First-principles data

r2SCAN run on Ca6AgGa (I4/mmm) finished: convex hull distance ΔE_hull = 51 meV per atom, atomisation energy per atom = 2.47 eV atom⁻¹, ρ = 2.59 g/cm³
r2SCAN run on Nb6MoMn (I4/mmm) finished: compression modulus = 163 GPa
rev-vdW-DF2 run on gray As (R-3m), under biaxial strain of +2.4% in the (0001) plane, other dimensions fixed finished: lowest ω_opt(Γ) (< 0 if imaginary) = 156.0 cm-1
r2SCAN+rVV10 run on N (R-3c) finished: m_h* (ab plane) = 14 m0, effective mass of holes in the c direction = 4.4 m0
r2SCAN with independent particles and G0W0's gap run on Mg3Te2Se (Cc) finished: photovoltaic efficiency limit for an absorber thickness of 100 nm = 0.0 %
r2SCAN run on CaPd8Cu4 (I4/mmm) finished: principal EFG component V_zz at the Ca site = -0.30 ×10²¹ V/m², EFG asymmetry parameter η at the Ca site = 0.00, unsigned quadrupole coupling constant (QCC) of Ca = 0.300 MHz, highest NQR transition frequency for Ca = 0.064 MHz, principal EFG component V_zz at the Cu site = 1.72 ×10²¹ V/m², EFG asymmetry parameter η at the Cu site = 0.33
G0W0+BSE run on CoAsO4 (C2/m), at 4 GPa finished: energy of the first bright exciton = 2.659 eV
MACE-MPA-0 (machine-learned potential) run on CoPdNi3 (Imm2), +2.4% uniaxial strain along [001], other dimensions held finished: ΔE vs. the undeformed cell = 6.015 meV per atom, axial stress under uniaxial loading (tensile positive) = 6.420 GPa
HSE06 run on BaZrSb2 (R-3m) finished: computed E_gap = 0.00 eV
r2SCAN run on Ti3ZnB4 (Pmmm) finished: imaginary dielectric function ε_2 (interband only) at 3 eV = 14, imaginary dielectric function ε_2 (interband only) at 5 eV = 9.4
r2SCAN run on TiRhGe (Pnma) finished: unscreened free-electron (Drude) plasma energy = 2.84 eV, lowest unscreened intraband plasma energy over electric-field directions = 2.37 eV, energy of the lowest-lying plasmon = 19.57 eV, solar absorptance α_s (opaque) = 44 %, daylight transmittance of a 10 nm film = 19 %, width of the hyperbolic region = 0.00 eV
r2SCAN+rVV10 run on Er3GaTe2 (Immm) finished: V/N = 27.1 Å^3/atom
PBEsol run on LiNbRhIn (F-43m) (remark: doubtful) finished: orientationally averaged electronic relative permittivity ε_r,∞ = 26.95, directionally averaged long-wavelength refractive index = 5.191
r2SCAN run on RbBeInF4 (P21/m) finished: convex hull distance ΔE_hull = 35 meV per atom, atomisation energy per atom = 4.41 eV atom⁻¹, ρ = 3.69 g/cm³
PBEsol run on Hf2PtNiSi2 (R3m) finished: formation enthalpy = -0.91 eV atom⁻¹
r2SCAN run on bixbyite In2O3 (Ia-3), vacancy of In next to interstitial H (remark: the host may rearrange around v_In–H_i(+2); the host may rearrange around v_In–H_i(+1)) finished: double donor level (2+/+) above E_v = -0.06 eV
r2SCAN run on YMg2Ni9 (R-3m), (10-11) face, outermost layer a half-occupied layer of Y, subsurface Ni finished: work function = 3.47 eV
PBEsol run on Ba2Au2Sn (Immm), (100)-plane biaxial strain: +3% (remark: doubtful) finished: ΔE vs. the undeformed cell = 9.828 meV per atom
r2SCAN+rVV10 shifted to the HSE06 gap run on Sr2BrCl3 (Amm2) finished: photon energy hν at the 1 per micron onset of direct absorption = 6.51 eV, computed energy difference ΔE (absorption onset minus band gap) = 0.39 eV, photon energy hν at the 10 per micron onset of direct absorption = 7.20 eV, α_dir(589 nm) = 0.00 per μm, η_max of an ideal 0.5 μm thick solar cell (direct transitions only) = 0.0 %
HSE06 run on SrSnGeO5 (P-1) finished: computed smallest direct gap = 4.52 eV, bandgap calculated with spin–orbit coupling (SOC) = 4.42 eV
r2SCAN run on LaPd2SnP (P4/nmm) finished: DOS at E_F = 0.38 per eV per atom
HISS run on K4Pt2Se3S (C2) finished: computed E_gap = 2.58 eV
r2SCAN run on Li3CeBi2 (P-3m1), (10-10)-plane biaxial strain: +1.5% finished: net spin moment = 0.17 μB per atom
r2SCAN run on CoRuIr (Cmcm) finished: ω_p = 4.36 eV, Fermi velocity v_F (rms) = 2.98 ×10⁵ m/s, figure of merit ρ_0λ = 8.74 ×10⁻¹⁶ Ω m², minimum plasma frequency = 2.78 eV, max. plasma freq. = 5.13 eV, ρλ along the most favorable axis = 6.59 ×10⁻¹⁶ Ω m²